LDA predicts that Pd2Pt2SiGe (P4/nmm) (2 + 2 superlattice) (remark: doubtful: it includes the strain energy of another functional's geometry) has a formation energy per atom of -0.51 eV atom⁻¹.